MnLaSi (P4/nmm, tetragonal) by r2SCAN => shear modulus 41 GPa, Young's modulus 100 GPa
In<sub>4</sub>IrBa (Pmma, orthorhombic) by r2SCAN with spin–orbit coupling (remark: The undoped crystal's own electrons and holes change the coefficient by 10 μV/K or more up to 10²⁰ per cm³ at 300 K, up to 10²¹ at 600 K and up to 10²¹ at 900 K, and the second set's often at heavier doping and lower temperature too. Those values hang on the overlap, and on giving electrons and holes the same relaxation time. HSE06 gives these bands no gap) => undoped Seebeck coefficient (300 K) 7 μV/K, undoped Seebeck coefficient (600 K) 13 μV/K, undoped Seebeck coefficient (900 K) 16 μV/K
KFeCl3 (Pnma) by r2SCAN+U => distance to the next valence band of its spin 0.00 eV
Ga<sub>3</sub>IrCa<sub>4</sub> (Pmm2, orthorhombic) by r2SCAN => permittivity at 633 nm (ε1) -2.3, permittivity at 633 nm (ε2) 14
TaBi<sub>3</sub>O<sub>7</sub> (P-1, triclinic), W<sub>Ta</sub> center, 1b position, fractional coordinates 0, 0, 0.5 by r2SCAN with HSE06 band edges (remark: further charges may be stable) => zero phonon line (hole capture at charge 0) 2.76 eV, relaxation energy (hole capture at charge 0) 0.81 eV, mean phonon energy (hole capture at charge 0) 73 meV, lower bound on the Huang Rhys factor (hole capture at charge 0) 11.1, emission peak if radiative (hole capture at charge 0) 1.95 eV
VTi<sub>2</sub>C<sub>3</sub> (Immm, orthorhombic) by r2SCAN => bulk modulus 282 GPa
SnGeC<sub>6</sub> (P3m1, trigonal) by PBEsol => lowest optical phonon at the zone centre (negative if imaginary) 91.89 cm⁻¹
C11H11NO5 (P-1) by r2SCAN+rVV10 => energy above hull 356 meV/atom, cohesive energy 4.87 eV/atom, density 1.58 g/cm³
USr<sub>2</sub>KSe<sub>5</sub> (Immm, orthorhombic) by r2SCAN+rVV10 shifted to the HSE06 gap => refractive index at long wavelengths 2.41, electronic permittivity 5.80, refractive index at 589 nm 3.00, birefringence at long wavelengths 0.106, birefringence at 589 nm 0.191, onset of direct absorption at 1 per μm 1.58 eV
CuInO(PO4) (Pnma), at 600 K by r2SCAN => frequency below which heat is carried (50%) 52 cm-1, frequency below which heat is carried (90%) 182 cm-1
LiUO<sub>2</sub>(PO<sub>4</sub>)·4H<sub>2</sub>O (P4/n, tetragonal) by r2SCAN+rVV10 => rms displacement along one axis at 298 K (Li) 0.148 Å, rms displacement along one axis at 298 K (U) 0.096 Å, rms displacement along one axis at 298 K (H) 0.191 Å, rms displacement along one axis at 298 K (P) 0.100 Å, rms displacement along one axis at 298 K (O) 0.138 Å
TiZrCa<sub>2</sub>Si<sub>2</sub>O<sub>10</sub> (P-1, triclinic), V<sub>Si</sub> center, in the growth environment that most promotes this defect by r2SCAN with HSE06 band edges (remark: further charges may be stable) => formation energy with Fermi level in mid gap 4.78 eV
GaPt<sub>3</sub>Mn<sub>2</sub> (C2/m, monoclinic) by r2SCAN => site moments (Ga) -0.03 μB
PbCdRbCs (P2<sub>1</sub>/m, monoclinic) by r2SCAN => bulk over shear modulus 2.11, longitudinal sound speed 1.97 km/s, transverse sound speed 1.06 km/s, mean sound speed 1.19 km/s, Debye temperature 99 K, minimum lattice thermal conductivity 0.18 W/(m K)
Cs3AgF7 (P4/mbm) by r2SCAN (remark: has imaginary modes; may be too low, without LO-TO splitting) => highest phonon frequency 617 cm-1
Zn<sub>4</sub>RbAs<sub>3</sub> (P4/mmm, tetragonal) by r2SCAN => hole mass (in the ab plane) 0.34 m_e, hole mass (along c) 19 m_e